{"compound": "CoSi₂(111)/Si(111) interface (type A) with Pt substituted for Co", "system": "impurity sheet density 1.95×10¹⁴ cm⁻²", "method": "r2SCAN", "remark": "another sort of site lies lower; an idealized interface; this method failed its lab check", "electron Schottky barrier height shift, doped minus undoped [eV]": -0.01}